compound  symmetry  method  result
α-Ti  P63/mmc  PBE  unit cell volume (2 atoms) 34.71 Å³
orthorhombic Si3C2  Pnna  r²SCAN  unit cell volume 249.4 Å³; number of formula units Z 4
CdGeO3 perovskite  -  r²SCAN  unit cell volume 205.4 Å³; number of formula units Z 4; volume per atom 10.27 Å³
L12 La3In  Pm-3m  r²SCAN  unit cell volume (4 atoms) 130.8 Å³; volume per atom 32.69 Å³
orthorhombic PtNiFe  Imm2  r²SCAN  unit cell volume 76.80 Å³; number of formula units Z 2; volume per atom 12.80 Å³
tetragonal CrPbLi2O4  I-42m  HSE06  unit cell volume (16 atoms) 193.4 Å³; volume per atom 12.09 Å³
Zr2Ti2GeSi  P4mm  PBEsol  unit cell volume 104.3 Å³; number of formula units Z 1; volume per atom 17.39 Å³
monoclinic TiO  C2/m  PBE  unit cell volume 216.8 Å³; number of formula units Z 10
orthorhombic GaCuSeS  I212121  r²SCAN  unit cell volume 322.2 Å³; number of atoms in the cell 16
monoclinic ScGe2SbSeS4  Cm  PBEsol  unit cell volume (Z = 2) 398.1 Å³; volume per atom 22.12 Å³
rhombohedral In4S3SeTe2  R3m  HSE06+D3(BJ)  unit cell volume (hexagonal axes) 729.0 Å³; number of formula units Z 3; volume per atom 24.30 Å³
rhombohedral SrOI2  R3m  r²SCAN  unit cell volume (hexagonal axes) 389.0 Å³; number of formula units Z 3
monoclinic In2KRbSb2H2  Pm  PBEsol  unit cell volume 230.1 Å³; number of formula units Z 1
tetragonal LuOF  I41md  r²SCAN  unit cell volume 196.2 Å³; number of formula units Z 4
monoclinic Hf2Te3Se5  Pm  PBEsol  unit cell volume (10 atoms) 262.3 Å³
orthorhombic Hg2Be2STe3  Pmm2  r²SCAN  unit cell volume 209.7 Å³; number of formula units Z 1; volume per atom 26.21 Å³
cubic PtKCsF6  F-43m  PET-OMAD-S+D3(BJ) (machine-learned potential)  unit cell volume (Z = 4) 625.5 Å³
monoclinic SnAg2STeSe  Cc  r²SCAN  unit cell volume (Z = 4) 680.3 Å³
tetragonal Pa2BiTlO8  I-4  r²SCAN  unit cell volume (24 atoms) 326.2 Å³
monoclinic SnBiF5  C2/c  r²SCAN  unit cell volume (Z = 4) 560.3 Å³
tetragonal ZnAu3  I4/mmm  PBEsol  unit cell volume (Z = 2) 130.1 Å³
tetragonal Zn4Pt3Rh  P4/mmm  LDA  unit cell volume 107.3 Å³; number of formula units Z 1
rhombohedral TlNaSe2  R-3m  HSEsol  unit cell volume (hexagonal axes) 294.2 Å³; number of atoms in the cell 12
VCr2InB4  Pmmm  SevenNet-l3i5 (machine-learned potential)  unit cell volume (8 atoms) 80.09 Å³